Computed values

tetragonal InGa2Ge2 (I4/mmm, No. 139) | r2SCAN | formation energy 0.1 eV per atom